r2SCAN with HSE06's shift run on amorphous Si70P16Ge14 oxide (remark: a learned potential made the glass) finished: theoretical Tauc gap = 6.116 eV, n(633 nm) = 1.501
r2SCAN with HSE06's shift run on melt-quenched amorphous Hf0.68Ti0.32O2 (remark: a learned potential made the glass) finished: theoretical Tauc gap = 4.284 eV, n(633 nm) = 2.180
r2SCAN with HSE06's shift run on melt-quenched amorphous Ge0.22Te0.15S0.63 (remark: a learned potential made the glass; this method failed a lab check: Tauc gap, between like materials) finished: theoretical Tauc gap = 1.785 eV
r2SCAN with HSE06's shift run on melt-quenched amorphous silicon boron oxynitride (B/(Si+B) = 0.18, N/(N+O) = 0.31) (remark: a learned potential made the glass) finished: theoretical Tauc gap = 5.991 eV, n(633 nm) = 1.628
r2SCAN with HSE06's shift run on melt-quenched amorphous Ge0.54Si0.26Ti0.2O2 (remark: a learned potential made the glass) finished: theoretical Tauc gap = 4.918 eV, n(633 nm) = 1.681
r2SCAN with HSE06's shift run on melt-quenched amorphous Zr0.7Y0.22La0.08O1.85 (remark: a learned potential made the glass) finished: theoretical Tauc gap = 5.167 eV, n(633 nm) = 2.120
r2SCAN with HSE06's shift run on amorphous As34Te66 (remark: a learned potential made the glass; this method failed a lab check: Tauc gap, between like materials) finished: theoretical Tauc gap = 0.668 eV
r2SCAN with HSE06's shift run on melt-quenched amorphous Ti0.79La0.13Nb0.08O1.98 (remark: a learned potential made the glass) finished: theoretical Tauc gap = 4.039 eV, n(633 nm) = 2.371
r2SCAN with HSE06's shift run on YTaAlOx glass (Y:Ta:Al = 50:34:16) (remark: a learned potential made the glass) finished: theoretical Tauc gap = 5.062 eV, n(633 nm) = 2.009
r2SCAN with HSE06's shift run on melt-quenched amorphous Sn0.08Ge0.06Te0.86 (remark: a learned potential made the glass; this method failed a lab check: Tauc gap, between like materials) finished: theoretical Tauc gap = 0.347 eV
r2SCAN with HSE06's shift run on melt-quenched amorphous Hf0.5Ti0.26Si0.24O2 (remark: a learned potential made the glass) finished: theoretical Tauc gap = 4.293 eV, n(633 nm) = 2.023
r2SCAN with HSE06's shift run on melt-quenched amorphous Ta0.53Nb0.47O2.5 (remark: a learned potential made the glass) finished: theoretical Tauc gap = 4.340 eV, n(633 nm) = 2.079
r2SCAN with HSE06's shift run on amorphous Sb24Ge18S58 (remark: a learned potential made the glass; this method failed a lab check: Tauc gap, between like materials) finished: theoretical Tauc gap = 1.614 eV
r2SCAN with HSE06's shift run on melt-quenched amorphous Ge0.4Te0.38Se0.22 (remark: a learned potential made the glass; this method failed a lab check: Tauc gap, between like materials) finished: theoretical Tauc gap = 0.587 eV
r2SCAN with HSE06's shift run on amorphous Nb51Ti49 oxide (remark: a learned potential made the glass) finished: theoretical Tauc gap = 4.083 eV, n(633 nm) = 2.304
r2SCAN with HSE06's shift run on melt-quenched amorphous Y0.56Hf0.27Al0.12Ta0.05O1.69 (remark: a learned potential made the glass) finished: theoretical Tauc gap = 5.305 eV, n(633 nm) = 1.993
r2SCAN with HSE06's shift run on melt-quenched amorphous Ta0.56Nb0.44O2.5 (remark: a learned potential made the glass) finished: theoretical Tauc gap = 4.416 eV, n(633 nm) = 2.106
r2SCAN with HSE06's shift run on melt-quenched amorphous Ta0.5Bi0.3Ba0.2O1.9 (remark: a learned potential made the glass) finished: theoretical Tauc gap = 4.15 eV, n(633 nm) = 2.109
r2SCAN with HSE06's shift run on melt-quenched amorphous Zr0.78Si0.22O2 (remark: a learned potential made the glass) finished: theoretical Tauc gap = 5.300 eV, n(633 nm) = 2.054
r2SCAN with HSE06's shift run on melt-quenched amorphous Hf0.53La0.19Y0.19Si0.09O1.81 (remark: a learned potential made the glass) finished: theoretical Tauc gap = 5.527 eV, n(633 nm) = 2.022
r2SCAN with HSE06's shift run on melt-quenched amorphous silicon strontium oxynitride (Sr/(Si+Sr) = 0.07, N/(N+O) = 0.78) (remark: a learned potential made the glass) finished: theoretical Tauc gap = 4.968 eV, n(633 nm) = 1.922
r2SCAN with HSE06's shift run on melt-quenched amorphous As0.09Se0.91 (remark: a learned potential made the glass; this method failed a lab check: Tauc gap, between like materials) finished: theoretical Tauc gap = 1.556 eV
r2SCAN with HSE06's shift run on amorphous Ta43Ti33Si24 oxide (remark: a learned potential made the glass) finished: theoretical Tauc gap = 4.374 eV, n(633 nm) = 2.046
r2SCAN with HSE06's shift run on melt-quenched amorphous Ge0.24Te0.27Se0.29S0.2 (remark: a learned potential made the glass; this method failed a lab check: Tauc gap, between like materials) finished: theoretical Tauc gap = 1.155 eV
r2SCAN with HSE06's shift run on melt-quenched amorphous Hf0.51Zr0.24La0.18Y0.07O1.88 (remark: a learned potential made the glass) finished: theoretical Tauc gap = 5.383 eV, n(633 nm) = 2.096
r2SCAN with HSE06's shift run on melt-quenched amorphous Ta0.53Si0.25Hf0.22O2.27 (remark: a learned potential made the glass) finished: theoretical Tauc gap = 5.030 eV, n(633 nm) = 1.948
r2SCAN with HSE06's shift run on melt-quenched amorphous Ge0.2Se0.64S0.16 (remark: a learned potential made the glass; this method failed a lab check: Tauc gap, between like materials) finished: theoretical Tauc gap = 1.842 eV
r2SCAN with HSE06's shift run on melt-quenched amorphous Ge0.25Ti0.12Al0.07Te0.56O1.96 (remark: a learned potential made the glass) finished: theoretical Tauc gap = 3.80 eV, n(633 nm) = 2.049
r2SCAN with HSE06's shift run on melt-quenched amorphous silicon barium oxynitride (Ba/(Si+Ba) = 0.29, N/(N+O) = 0.45) (remark: a learned potential made the glass) finished: theoretical Tauc gap = 4.653 eV, n(633 nm) = 1.800
r2SCAN with HSE06's shift run on melt-quenched amorphous Hf0.54Ta0.28La0.18O2.05 (remark: a learned potential made the glass) finished: theoretical Tauc gap = 5.045 eV, n(633 nm) = 2.087
r2SCAN with HSE06's shift run on melt-quenched amorphous Ge0.4Si0.13Se0.47 (remark: a learned potential made the glass; this method failed a lab check: Tauc gap, between like materials) finished: theoretical Tauc gap = 1.060 eV
r2SCAN with HSE06's shift run on amorphous Ge49Sb7Se22Te22 (remark: a learned potential made the glass; this method failed a lab check: Tauc gap, between like materials) finished: theoretical Tauc gap = 0.605 eV